Simulation summary

DFT-r2SCAN predicts that orthorhombic NaGd2CuS4 (space group Cmcm) has a ΔE to next VB (same spin) of 0.03 eV.

DFT-r2SCAN predicts that trigonal K3RuCl2F6 (space group P-3m1) has a ΔE to next VB (same spin) of 0.00 eV.

r2SCAN+U gives orthorhombic MgVO3 (space group Cmcm) a ΔE to next VB (same spin) of 0.00 eV.

r2SCAN+U+rVV10 gives Fr2VCl5F (space group I4mm) a ΔE to next VB (same spin) of 0.23 eV.

r2SCAN+U gives triclinic NiSeO2 (space group P1) a ΔE to next VB (same spin) of 0.50 eV.

DFT-r2SCAN gives orthorhombic CaMgNp2O8 (space group Cmmm) a ΔE to next VB (same spin) of 0.00 eV.

r2SCAN+U+rVV10 gives RbScVCl6 (space group P-31c) a ΔE to next VB (same spin) of 0.00 eV and an E_VBM − E_VBM(opposite spin) of 2.40 eV.

DFT-r2SCAN gives monoclinic EuAl3(BO3)4 (space group C2) a ΔE to next VB (same spin) of 0.22 eV and an E_VBM − E_VBM(opposite spin) of 0.12 eV.

r2SCAN+rVV10 gives monoclinic K2PbPuBr8 (space group P2/m) a ΔE to next VB (same spin) of 0.00 eV.

r2SCAN+rVV10 gives rhombohedral PuH2Cl (space group R-3m) a ΔE to next VB (same spin) of 0.21 eV.

DFT-r2SCAN predicts that cubic Fr2RbPbF6 (space group Fm-3m) has a ΔE to next VB (same spin) of 2.92 eV.

DFT-r2SCAN predicts that AgCu(SeO4)2 (space group P-1) has a ΔE to next VB (same spin) of 0.02 eV.

r2SCAN+U predicts that rhombohedral BaNi3(CO3)4 (space group R32) has a ΔE to next VB (same spin) of 0.25 eV.

r2SCAN+U gives tetragonal Na2CaUF8 (space group I-4m2) a ΔE to next VB (same spin) of 0.03 eV.

r2SCAN+rVV10 predicts that monoclinic Cs2Li2NpS4 (space group C2/m) has a ΔE to next VB (same spin) of 0.04 eV.

r2SCAN+rVV10 predicts that triclinic NaPuSn2Cl8 (space group P-1) has a ΔE to next VB (same spin) of 0.09 eV and an E_VBM − E_VBM(opposite spin) of 0.95 eV.

DFT-r2SCAN gives M'-fergusonite EuTaO4 a ΔE to next VB (same spin) of 0.01 eV.

r2SCAN+rVV10 gives hexagonal Cs6TiS4 (space group P63mc) a ΔE to next VB (same spin) of 0.12 eV.

r2SCAN+U gives triclinic Bi5CoFe4O15 (space group P1) a ΔE to next VB (same spin) of 0.00 eV.

r2SCAN+rVV10 gives monoclinic C14H12Cl2CuN4S2 (space group P21) a ΔE to next VB (same spin) of 0.01 eV.

r2SCAN+rVV10 gives monoclinic C4H9Br3FMnN (space group P21) a ΔE to next VB (same spin) of 0.03 eV.

r2SCAN+rVV10 predicts that Na2AgOsCl8 (space group P2/m) has a ΔE to next VB (same spin) of 0.49 eV.

r2SCAN+U gives rhombohedral Mg2TaWO6 (space group R3) a ΔE to next VB (same spin) of 0.00 eV.

r2SCAN+U gives CsMnMo2O8 (space group C2/m) a ΔE to next VB (same spin) of 0.97 eV.